Computed values

Task: estimate the SevenNet-0 (machine-learned potential) result for Ag2 S3 Se1 Sn1 Sr1 (P2, monoclinic).
Answer: cell volume 408.1 Å³, number of formula units Z 2 and volume per atom 25.51 Å³

Q: What does r2SCAN+D3(BJ) give for Se10 Ti4 Zr1 (P-3m1, trigonal)?
A: The cell volume is 337.6 Å³ and the number of atoms in the cell is 15.

Q: What does rigid-ion Morse (force field) give for Ge1 O4 Sn1 (Pnc2, orthorhombic)?
A: The cell volume is 127.5 Å³ and the number of atoms in the cell is 12.

Q: What does SevenNet-0 (machine-learned potential) give for Co1 Ni3 Si8 (R-3m, rhombohedral)?
A: The cell volume (hexagonal axes) is 476.9 Å³ and the number of formula units Z is 3.

Q: What does SevenNet-0 (machine-learned potential) give for Sc2GaN3 (I4/mmm)?
A: The cell volume (12 atoms) is 131.1 Å³.

Task: estimate the DFT (r2SCAN) result for Au4 Pd3 Sr2 (Fmmm, orthorhombic).
Answer: cell volume (Z = 4) 729.4 Å³

Q: What does r2SCAN+U give for In1 O9 V3 (C2/c, monoclinic)?
A: The cell volume (52 atoms) is 870.5 Å³.

Q: What does revTPSS give for SnSi3 (R-3m)?
A: The cell volume (hexagonal axes) is 297.6 Å³, the number of atoms in the cell is 12 and the volume per atom is 24.80 Å³.

Q: What does r2SCAN+U give for CsLiNi12Ta2O18 (C2/m)?
A: The cell volume (68 atoms) is 785.4 Å³ and the volume per atom is 11.55 Å³.

Q: What does r2SCAN+rVV10 give for Ag1 As2 La1 Zn1 (P3m1, trigonal)?
A: The cell volume is 112.4 Å³ and the number of formula units Z is 1.

Q: What does r2SCAN+rVV10 give for Pb1 Te4 Y2 (P2/m, monoclinic)?
A: The cell volume (7 atoms) is 247.2 Å³.

Q: What does rVV10 give for tungsten dioxide (WO2) (R3m, rhombohedral)?
A: The cell volume (hexagonal axes, 9 atoms) is 105.2 Å³ and the volume per atom is 11.69 Å³.

Q: What does DFT (PBE) give for CdPbSTe (R3m)?
A: The cell volume (hexagonal axes) is 435.3 Å³ and the number of formula units Z is 3.

Task: estimate the DFT (PBEsol) result for Ge1 Li2 Te3 (Imm2, orthorhombic).
Answer: cell volume 353.5 Å³ and number of atoms in the cell 12

Task: estimate the DFT (r2SCAN) result for Sr2Cu4AuGe3 (P-4m2).
Answer: cell volume 187.3 Å³ and number of formula units Z 1

Q: What does DFT (PBEsol) give for Bi1 Na1 Rb2 (P63/mmc, hexagonal)?
A: The cell volume (Z = 2) is 339.8 Å³.